Q: What unit-cell volume has been measured for CsHgBr3 (perovskite, Pm-3m, Z = 1)?
A: 192.1 Å³, or 38.42 Å³ per atom.